DFT results

At the DFT-r2SCAN level, Mn5GaSe8 (space group F-43m) shows a Cv (T = 50 K) of 123 J/(mol K), a Cv (T = 100 K) of 244 J/(mol K), a Cv (T = 200 K) of 315 J/(mol K), a Cv (T = 298 K) of 333 J/(mol K), a Cv (T = 600 K) of 346 J/(mol K) and a Cv (T = 1000 K) of 347 J/(mol K).

According to DFT-r2SCAN, Ba2GaNbO6 (space group Fm-3m) has a Cv (T = 50 K) of 33 J/(mol K), a Cv (T = 100 K) of 92 J/(mol K), a Cv (T = 200 K) of 168 J/(mol K), a Cv (T = 298 K) of 203 J/(mol K), a Cv (T = 600 K) of 236 J/(mol K) and a Cv (T = 1000 K) of 244 J/(mol K).

According to PBEsol+DMFT, a (100)-oriented surface of MoCo3 (space group Pmmn) (slab thickness = 6.0 Å) has a γ of 44.12 mJ/(mol K²).

At the DFT-r2SCAN level, TmPtIn (space group P-62m) (remark: 4f levels left out) shows an E_above_hull of 0.0 meV per atom, an electronic DOS g(EF) of 0.73 per eV per atom, a bare Sommerfeld coefficient of 5.13 mJ/(mol K²), a mass per unit volume of 12.65 g/cc and a ΔEf with SOC of -1.131 eV atom⁻¹.